Simulation summary

r2SCAN meta-GGA run on Sc₃Zn₄Ge₂ (space group P-62m) finished: formation energy = -0.62 eV/atom
r2SCAN meta-GGA run on Ti₆BeSb₂ (space group P-62m) finished: formation energy = -0.45 eV/atom
r2SCAN meta-GGA run on ordered Mg₀.₅Zn₀.₅Al₇ (space group Amm2) finished: width of hyperbolic range = 0.00 eV, mean interband ε2 from 800 to 2500 nm = 97
r2SCAN+U and HSE06 run on Pb₃Fe₂F₁₂ (space group P-1) finished: strongest infrared line = 460 cm-1, strongest infrared line's intensity = 625 km/mol, total infrared intensity = 6211 km/mol, highest polar longitudinal frequency = 594 cm-1
r2SCAN meta-GGA run on NaMnP (space group P4/nmm) finished: shear modulus = 33.4 GPa, Young's modulus = 80.5 GPa, Poisson ratio = 0.20, density = 3.22 g/cm³, hydrostatic bulk modulus = 45.4 GPa, universal anisotropy index = 0.31 [experiment: density 3.13 g/cm³ (Cu2Sb type, measured density)]
GW (G₀W₀@r2SCAN) run on GaSe (space group Pnnm) finished: calculated smallest direct gap = 2.314 eV, median energy of the optical transitions = 4.617 eV [experiment: GaSe (ε, P-6m2): smallest direct gap 2.13 eV (single crystal, 4.2 K, magneto-optical absorption)]
DFT (PBEsol) run on Cs₃FeBr₅ (space group I4/mcm), Te_Br center (next to 1 Fe), substitution level 1/20 finished: calculated gap between filled and empty levels = 0.000 eV
r2SCAN+rVV10 run on ordered Ba₃As₀.₅P₁.₅ (space group R3) finished: distance to the next valence band = 0.00 eV
r2SCAN meta-GGA run on BaPdAl2 (space group Cmcm) finished: mean Bader charge (Ba) = 1.18 e, mean Bader charge (Pd) = -2.88 e, mean Bader charge (Al) = 0.85 e
r2SCAN meta-GGA run on BaMgZn₂F₈ (space group P-1) finished: elastic constant (C24) = 13.4 GPa, elastic constant (C25) = 0.4 GPa, elastic constant (C26) = 16.7 GPa, elastic constant (C34) = 13.5 GPa, elastic constant (C35) = -4.5 GPa, elastic constant (C36) = 8.3 GPa
r2SCAN meta-GGA run on CuMoO₄-III (space group P-1) finished: elastic constant (C24) = -15.7 GPa, elastic constant (C25) = -19.7 GPa, elastic constant (C26) = -56.0 GPa, elastic constant (C34) = -26.0 GPa, elastic constant (C35) = -53.2 GPa, elastic constant (C36) = -8.8 GPa
r2SCAN+rVV10 run on Sr₄SbAsBr₂ (space group P2/m) finished: hole mass (along b) = 0.37 m_e, hole mass (at 9° from [101]) = 4.0 m_e, hole mass (at 7° from [10−1]) = 12 m_e